Simulation summary

## TaNb$_2$Mo$_3$ in Cmmm
mBEEF results
cell volume: 195.2 Å³
number of atoms in the cell: 12
volume per atom: 16.27 Å³

## RbCsMgBrCl$_3$ in I4mm
PBEsol results
cell volume (Z = 2): 427.9 Å³
volume per atom: 30.57 Å³

## InGa$_4$N$_5$ in I-4
r2SCAN results
cell volume (20 atoms): 242.4 Å³
volume per atom: 12.12 Å³

## Sc3Pd2Al3Si in P-62m
LDA results
cell volume: 151.2 Å³
number of atoms in the cell: 9